{"compound": "R-3m LaCuO2(01-12) on P63/mmc MoTe2(0001)", "method": "r²SCAN+rVV10", "work of separation [J m⁻²]": 0.40, "minimum distance across the interface d_min [angstrom]": 3.09, "interfacial dipole energy [eV]": -0.17}
{"compound": "tetragonal MoO₂(100) on top of Cu₃TaS₄(110), coincidence cell 2", "method": "r²SCAN+rVV10", "remark": "this method failed a lab check: work of separation", "work of separation [J m⁻²]": 0.760}
{"compound": "Mg₂Ge(110) on top of InAs(110)", "method": "r²SCAN+rVV10", "work of separation [J m⁻²]": 1.57, "minimum distance across the interface d_min [angstrom]": 2.65, "interfacial dipole energy [eV]": -0.345}
{"compound": "YPt₂(110) on top of AgAlTe₂(110)", "method": "r²SCAN+rVV10", "remark": "this method failed a lab check: work of separation", "work of separation [J m⁻²]": 1.61}
{"compound": "VH₂(111) on top of Rh₂P(111)", "method": "r²SCAN+rVV10", "work of separation [J m⁻²]": 2.16, "minimum distance across the interface d_min [angstrom]": 1.73, "ΔΦ (VH₂ relative to Rh₂P) [eV]": -0.13}
{"compound": "hexagonal Co(0001) on top of tetragonal HfO₂(101)", "method": "r²SCAN+rVV10", "remark": "this method failed a lab check: work of separation", "work of separation [J m⁻²]": 1.35}
{"compound": "NbSb₂(201̄) on top of triclinic HfZrO₄(001) [baddeleyite (001)]", "method": "r²SCAN+rVV10", "remark": "this method failed a lab check: work of separation", "work of separation [J m⁻²]": 0.97}
{"compound": "Mo₅Si₃(100) on top of W₅Si₃(100), coincidence cell 3", "method": "r²SCAN+rVV10", "work of separation [J m⁻²]": 5.72, "minimum distance across the interface d_min [angstrom]": 2.51, "ΔΦ (Mo₅Si₃ relative to W₅Si₃) [eV]": -0.258}
{"compound": "Im-3m Mo(110) on P-3m1 MgCl2(0001)", "method": "r²SCAN+rVV10", "remark": "this method failed a lab check: work of separation", "work of separation [J m⁻²]": 0.279}
{"compound": "PrH₂(111) on top of tetragonal PbTiO₃(100)", "method": "r²SCAN+rVV10", "remark": "this method failed a lab check: work of separation", "work of separation [J m⁻²]": 1.60}
{"compound": "YPt₂(110) on top of Au(111)", "method": "r²SCAN+rVV10", "work of separation [J m⁻²]": 2.62, "minimum distance across the interface d_min [angstrom]": 2.60, "ΔΦ (YPt₂ relative to Au) [eV]": -0.784}
{"compound": "Pm(0001) on top of NiGe(001)", "method": "r²SCAN+rVV10", "work of separation [J m⁻²]": 3.04, "minimum distance across the interface d_min [angstrom]": 2.63, "ΔΦ (Pm relative to NiGe) [eV]": -1.27}
{"compound": "ζ-Fe2N-type Mo₂C(101)/Cu(111) interface", "method": "r²SCAN+rVV10", "work of separation [J m⁻²]": 3.28, "adhesion work (no more than twice the surface energy of the metal) [J m⁻²]": 3.28, "interface spacing [angstrom]": 1.69, "expt.": "Cu on Mo2C: work of adhesion 2.5 J/m² (1373 K, liquid metal, nonreactive, contact angle)"}
{"compound": "Rb₂PbCl₆(110) on top of InAs(110)", "method": "r²SCAN+rVV10", "work of separation [J m⁻²]": 0.82, "minimum distance across the interface d_min [angstrom]": 2.23, "interfacial dipole energy [eV]": 0.86}
{"compound": "Cmcm BaZnOS(010) on Pbca ZnSb(001)", "method": "r²SCAN+rVV10", "work of separation [J m⁻²]": 0.83, "minimum distance across the interface d_min [angstrom]": 2.43, "interfacial dipole energy [eV]": -0.61}
{"compound": "HfS₃(001) on top of ferroelectric orthorhombic ZrO₂(110)", "method": "r²SCAN+rVV10", "work of separation [J m⁻²]": 0.58, "minimum distance across the interface d_min [angstrom]": 2.94, "interfacial dipole energy [eV]": -0.50}
{"compound": "P4/mmm NbRu(101) on R-3m PdCoO2(01-12)", "method": "r²SCAN+rVV10", "work of separation [J m⁻²]": 3.45, "minimum distance across the interface d_min [angstrom]": 2.00, "ΔΦ (NbRu relative to PdCoO₂) [eV]": -0.598}
{"compound": "fluorite-type BaF₂(111)/NiAl(110) interface", "method": "r²SCAN+rVV10", "remark": "this method failed a lab check: a work of adhesion's change between two substrates", "work of separation [J m⁻²]": 0.77, "adhesion work (no more than twice the surface energy of the metal) [J m⁻²]": 0.77, "contact angle [°]": 128}
{"compound": "MnPt(001) on top of ScAl₃(100)", "method": "r²SCAN+rVV10", "work of separation [J m⁻²]": 5.39, "minimum distance across the interface d_min [angstrom]": 2.55, "ΔΦ (MnPt relative to ScAl₃) [eV]": 0.78}
{"compound": "Na(111) on top of Mo₂GaC(0001), coincidence cell 2", "method": "r²SCAN+rVV10", "work of separation [J m⁻²]": 1.47, "minimum distance across the interface d_min [angstrom]": 3.03, "ΔΦ (Na relative to Mo₂GaC) [eV]": -2.07}
{"compound": "Y₂BiO₂(103) on top of rhombohedral BaTiO₃(112̄0)", "method": "r²SCAN+rVV10", "remark": "this method failed a lab check: work of separation", "work of separation [J m⁻²]": 1.34}
{"compound": "MoO₃(100) on top of hexagonal MoTe₂(0001)", "method": "r²SCAN+rVV10", "work of separation [J m⁻²]": 0.215, "minimum distance across the interface d_min [angstrom]": 3.25, "interfacial dipole energy [eV]": 1.23}
{"compound": "Ag(111) on HfSiO4(101) (zircon structure)", "method": "r²SCAN+rVV10", "remark": "this method failed a lab check: a work of adhesion's change between two substrates", "work of separation [J m⁻²]": 0.960, "adhesion work (no more than twice the surface energy of the metal) [J m⁻²]": 0.963, "contact angle [°]": 103}
{"compound": "Pb(001) on HfC(001) (rock salt structure)", "method": "r²SCAN+rVV10", "work of separation [J m⁻²]": 0.930, "adhesion work (no more than twice the surface energy of the metal) [J m⁻²]": 0.930, "contact angle [°]": 5.52, "interface spacing [angstrom]": 2.76}
{"compound": "YF₃(101) on top of KLuS₂(0001)", "method": "r²SCAN+rVV10", "work of separation [J m⁻²]": 0.317, "minimum distance across the interface d_min [angstrom]": 2.62, "interfacial dipole energy [eV]": 1.30}
{"compound": "Ag(111) on top of CrI₃(0001)", "method": "r²SCAN+rVV10", "remark": "this method failed a lab check: work of separation", "work of separation [J m⁻²]": 0.71}
{"compound": "ScSi(001) on top of Ru₇B₃(0001)", "method": "r²SCAN+rVV10", "work of separation [J m⁻²]": 4.06, "minimum distance across the interface d_min [angstrom]": 2.33, "ΔΦ (ScSi relative to Ru₇B₃) [eV]": -1.06}
{"compound": "triclinic HfZrO₄(101) [baddeleyite (-101)] on top of NaBr(100)", "method": "r²SCAN+rVV10", "work of separation [J m⁻²]": 0.658, "minimum distance across the interface d_min [angstrom]": 2.21, "interfacial dipole energy [eV]": 0.342}
{"compound": "Tl(0001) on top of Ta(111)", "method": "r²SCAN+rVV10", "work of separation [J m⁻²]": 2.33, "minimum distance across the interface d_min [angstrom]": 2.95, "ΔΦ (Tl relative to Ta) [eV]": -0.290}
{"compound": "Pt₃Si(101̄) on top of Cu₁₅Si₄(110)", "method": "r²SCAN+rVV10", "work of separation [J m⁻²]": 3.19, "minimum distance across the interface d_min [angstrom]": 2.35, "ΔΦ (Pt₃Si relative to Cu₁₅Si₄) [eV]": 0.78}
{"compound": "NbGe₂(0001) on top of TaGe₂(0001), coincidence cell 3", "method": "r²SCAN+rVV10", "work of separation [J m⁻²]": 4.02, "minimum distance across the interface d_min [angstrom]": 2.63, "ΔΦ (NbGe₂ relative to TaGe₂) [eV]": -0.198}
{"compound": "R-3m MgCN2(01-12) on P-3m1 La2O2Se(01-11)", "method": "r²SCAN+rVV10", "work of separation [J m⁻²]": 0.62, "minimum distance across the interface d_min [angstrom]": 2.05, "interfacial dipole energy [eV]": 0.20}